First-principles data

## Al2 Mg2 Se5 (space group P-3m1), native Se interstitial (Se(i))
r2SCAN+rVV10 with HSE06 band edges results
ZPL (e⁻ capture at q = +1): 1.31 eV
reorganisation energy λ for electron capture by a centre of charge +1: 0.40 eV
average phonon energy ⟨ħω⟩ for electron trapping at a defect of charge +1: 38 meV
configuration-coordinate crossing-point barrier for electron capture by the +1 charge state: 0.51 eV
emission peak energy for radiative electron capture in charge state +1: 0.91 eV
300 K emission peak width (FWHM) for capture of a CBM electron by the +1 charge state: 0.37 eV

## rhombohedral indium monoselenide, T/K = 300
r2SCAN+rVV10 results
cubic anharmonic force as a percentage of the harmonic force at classical thermal displacements: 19
percent of heat-carrying phonon scattering due to four-phonon processes: 15
percentage contribution of tunneling to thermal conductivity: 0.00

## Au1 C2 Ni1 V4 (space group P-6m2)
r2SCAN meta-GGA results
average net Bader charge per V atom: 1.29 e
average net Bader charge per Ni atom: -0.77 e
average net Bader charge per Au atom: -0.83 e
average net Bader charge per C atom: -1.79 e

## Sc2Te3 (space group Fddd)
r2SCAN+rVV10 results
shear elastic modulus: 28.0 GPa
modulus of elasticity: 68.6 GPa
transverse contraction ratio: 0.22
density ρ: 5.29 g/cm³
bulk modulus (K): 41.5 GPa
Ranganathan–Ostoja-Starzewski anisotropy index: 0.13
measured: Sc2Te3 (hexagonal): density = 5.29 g/cm³ (298 K)